| Crystal | Symmetry | Functional | Unit cell volume [Å³] | Number of formula units Z | Volume per atom [Å³] |
|---|---|---|---|---|---|
| Li₂PdF₄ | P2₁/c, monoclinic | r²SCAN | 172.1 | 2 | 12.29 |